{"formula": "monoclinic Ni3Ag7Cu2Sn4", "sg": "Pm", "case": "copper-site cobalt (next to 4 Ag, 4 Ni and 4 Sn), 1/4 substitution", "xc": "WC", "mean density of states in a window of roughly ±0.4 eV centred on EF [states/eV per atom]": 0.483, "spin polarization P close to the Fermi level [%]": -8.95, "total magnetization of the cell [Bohr magnetons]": 0.838, "largest on-site spin moment [Bohr magnetons]": 0.830}
{"formula": "orthorhombic Cu2Ag3", "sg": "Immm", "xc": "LDA", "mean density of states in a window of roughly ±0.2 eV centred on EF [states/eV per atom]": 0.250}
{"formula": "hexagonal octalithium silicate", "sg": "P63cm", "case": "conduction-band electrons", "xc": "r2SCAN+SOC", "max. power factor/τ (T = 300 K) [×10¹⁰ W/(m K² s)]": 3.2, "max. power factor/τ (T = 900 K) [×10¹⁰ W/(m K² s)]": 17}
{"formula": "monoclinic Hf4Cr2In5", "sg": "P2/m", "xc": "r2SCAN", "Curie–Weiss temperature [K]": 621}
{"formula": "GaNbO4", "sg": "I-4", "xc": "r2SCAN+rVV10", "G-modulus [GPa]": 7.3, "Young's modulus of elasticity [GPa]": 15.7, "Poisson's ratio": 0.07, "crystal density [g/cm^3]": 2.68, "bulk modulus B [GPa]": 5.0, "AU": 5.4}
{"formula": "triclinic Rh2IrZn9", "sg": "P-1", "xc": "r2SCAN", "hyperbolic spectral bandwidth Δ(ħω) [eV]": 0.00, "mean interband ε″ (800–2500 nm)": 39}
{"formula": "tetragonal BaAu2O4", "sg": "I41/a", "xc": "r2SCAN+U", "crystal density [g/cm^3]": 9.19, "energy relative to competing phases [meV/atom]": -227}
{"formula": "cubic VCoIrZn", "sg": "F-43m", "xc": "r2SCAN", "formation energy per atom [eV atom⁻¹]": -0.35}
{"formula": "P42/mnm MoO2(100) on I4/mcm W5Si3(101)", "xc": "r2SCAN+rVV10", "work per unit area to separate the interface into two free surfaces [J/m2]": 2.66, "minimum atom–atom distance between film and substrate [Å]": 1.76, "work function difference (film minus the substrate) [eV]": 1.46}
{"formula": "cubic Ba2MgTaO6", "sg": "Fm-3m", "xc": "r2SCAN+rVV10", "largest site-resolved magnetic moment [Bohr magnetons]": 0.17, "μ_0M_s [T]": 0.09, "magnitude of the spin polarization at the Fermi level [%]": 99, "energetic preference for ferromagnetism over the lowest-lying alternative ordering [meV per magnetic atom]": 7}
{"formula": "monoclinic SrCo3(P2O7)2", "sg": "P21/c", "xc": "r2SCAN+U", "maximum integrated spin magnetization within an atomic sphere [Bohr magnetons]": 2.65, "avg. spin splitting (VBM − 1 eV to VBM) [eV]": 0.014, "splitting between spin-up and spin-down bands averaged over the bottom 1 eV of empty states [eV]": 0.005, "ΔE (lowest non-altermagnetic order minus lowest altermagnetic order) [meV per magnetic atom]": 0.9}
{"formula": "orthorhombic Y3Mg2Pd2", "sg": "Cmmm", "xc": "r2SCAN", "ħω_p [eV]": 3.43, "rms Fermi velocity ⟨v_F²⟩^(1/2) [×10⁵ m/s]": 4.37, "ρ0 × λ [×10⁻¹⁶ Ω m²]": 19.9, "ħω_p,min [eV]": 2.92, "highest plasma frequency ωp in any direction [eV]": 3.87, "ρλ along the most favorable axis [×10⁻¹⁶ Ω m²]": 15.7}
{"formula": "Ni2CuSn", "sg": "F-43m", "xc": "LDA", "theoretical energy band gap [eV]": 0.00}
{"formula": "monoclinic Zn2MnPd2O8", "sg": "C2/m", "case": "for T = 600 K", "xc": "r2SCAN", "lattice contribution to the thermal conductivity [W/m·K]": 5.6, "κ_lat without phonon-isotope scattering [W/m·K]": 5.7, "lattice thermal conductivity κL for 100 nm grains [W/m·K]": 3.8, "lattice component of thermal diffusivity [mm²/s]": 1.6, "heat capacity at constant volume (Cv) [MJ/(m³ K)]": 3.50, "heat-capacity-weighted anharmonic linewidth-to-frequency ratio in percent": 3.9}
{"formula": "monoclinic Ta4NbSn", "sg": "C2/m", "xc": "r2SCAN", "reflectance (λ = 450 nm) [%]": 52, "reflectance (λ = 550 nm) [%]": 55, "reflectance (λ = 633 nm) [%]": 55, "reflectance (λ = 650 nm) [%]": 56}
{"formula": "Sr2MoO5", "sg": "I4mm", "xc": "PBEsol", "V/N [Å^3/atom]": 16.1}
{"formula": "ZrTiCu", "case": "(110) film, about 9 Å thick, with Li for the outermost Cu", "xc": "HISS", "mean density of states in a window of roughly ±0.2 eV centred on EF [states/eV per atom]": 0.421, "spin polarization P close to the Fermi level [%]": -32.32, "largest on-site spin moment [Bohr magnetons]": 1.496}
{"formula": "cubic SmCu3Fe4O12", "sg": "Im-3", "xc": "r2SCAN+U", "average Sm Bader charge [e]": 2.21, "average Cu Bader charge [e]": 1.28, "average Fe Bader charge [e]": 1.93, "average O Bader charge [e]": -1.15}
{"formula": "orthorhombic PbZn3SSe3", "sg": "Pmm2", "xc": "PBEsol", "electron band mass [m₀]": 0.29}
{"formula": "monoclinic Hf3O3N2", "sg": "Cm", "case": "nitrogen antisite on the oxygen site, 2a site at (0.11, 0, 0.18)", "xc": "r2SCAN with HSE06 band edges", "remark": "further charges may be stable", "free-to-bound emission linewidth at room temperature (electron capture in charge state 0) [eV]": 0.56}
{"formula": "WNi3Zn2", "sg": "P4/mmm", "xc": "r2SCAN", "frequency of the lowest Γ-point optical mode (negative values denote imaginary frequencies) [1/cm]": 96.35}
{"formula": "amorphous O0.6667Ti0.3333", "case": "titanium-site zinc", "xc": "HSE06", "remark": "this method failed its lab check; a learned potential made the glass", "standard deviation of the (0/-1) charge transition level above the VBM across sites [eV]": 0.32, "standard deviation of the (-1/-2) charge transition level above the VBM across sites [eV]": 0.18, "standard deviation of the (0/-2) charge transition level above the VBM across sites [eV]": 0.17}
{"formula": "monoclinic BiRuO4", "sg": "C2/c", "xc": "HSE06", "theoretical minimum direct band gap [eV]": 1.56}
{"formula": "SrIn2Bi", "sg": "Pmmn", "case": "(100) surface, 9.7 Å film", "xc": "r2SCAN", "work function Φ [eV]": 3.53}
{"formula": "orthorhombic AgAu5Zn6", "sg": "Immm", "xc": "r2SCAN", "closest Au–Zn contact distance [Å]": 2.68, "closest Ag–Zn contact distance [Å]": 2.76}
{"formula": "C15H13F2NO4", "sg": "P-1", "xc": "r2SCAN+rVV10", "electron density-of-states effective mass [m₀]": 5.1, "Nc at room temperature [per cm³]": 2.9e+20, "energy difference between the first and second conduction bands [eV]": 0.08, "mh [m₀]": 7.0, "hole DOS mass mdh [m₀]": 6.4, "Nv at room temperature [per cm³]": 4.1e+20}
{"formula": "rhombohedral KNdS2", "sg": "R-3m", "case": "for T = 300 K", "xc": "r2SCAN+rVV10", "median heat-carrier speed in the least thermally conductive direction [km/s]": 1.6, "median τ of heat-carrying phonons along the direction of lowest κ [ps]": 24}
{"formula": "cubic samarium monobismuthide", "sg": "Fm-3m", "case": "holes", "xc": "HSE06", "max. power factor/τ (T = 300 K) [×10¹⁰ W/(m K² s)]": 0.23, "max. power factor/τ (T = 600 K) [×10¹⁰ W/(m K² s)]": 1.0, "max. power factor/τ (T = 900 K) [×10¹⁰ W/(m K² s)]": 2.5}
{"formula": "monoclinic Ag2In4Ga", "sg": "C2/m", "xc": "r2SCAN", "interband part of Im ε(ω) at a photon energy of 3 eV": 7.5, "interband part of Im ε(ω) at a photon energy of 5 eV": 2.4}
{"formula": "monoclinic KSrB5O9", "sg": "P21/c", "xc": "r2SCAN", "B0 [GPa]": 48}
{"formula": "orthorhombic mercury amide chloride", "sg": "Pmma", "case": "conduction-band electrons", "xc": "r2SCAN+SOC", "thermopower S with 1e+18 carriers/cm³ at 600 K [uV/K]": -517, "thermopower S with 1e+19 carriers/cm³ at 600 K [uV/K]": -320, "thermopower S with 1e+20 carriers/cm³ at 600 K [uV/K]": -140}
{"formula": "tetragonal zinc aluminum selenide", "sg": "I-4", "case": "zinc antisite on the aluminum site, 2b site (0, 0, 0.5)", "xc": "r2SCAN with HSE06 band edges", "remark": "further charges may be stable", "zero-phonon line for electron capture in charge state 0 [eV]": 2.46, "lattice relaxation energy for electron capture by the 0 charge state [eV]": 0.51, "mean phonon energy of the q → q − 1 electron-capture transition with q = 0 [meV]": 25, "HR factor S, lower limit (e⁻ capture, charge state 0)": 20.6, "classical NMP barrier (e⁻ capture, initial charge state 0) [eV]": 1.86, "peak photon energy emitted if electron capture by the 0 charge state is radiative [eV]": 1.95}